Task: estimate the r2SCAN meta-GGA result for wurtzite aluminium phosphide (P6₃mc).
Answer: volume of the conventional unit cell 81.97 Å³ and number of formula units Z 2

Task: estimate the r2SCAN meta-GGA result for gamma-C2S.
Answer: conventional cell volume 383.9 Å³, number of atoms in the cell 28 and volume per atom 13.71 Å³

Q: What does r2SCAN meta-GGA give for V3Re4Si (Im-3m)?
A: The unit-cell volume (16 atoms) is 217.1 Å³.

Q: What does PET-OMat-S (machine-learned potential) give for Cu2CoSnS4 (I-42m) (remark: not the ground state)?
A: The unit-cell volume (16 atoms) is 316.1 Å³.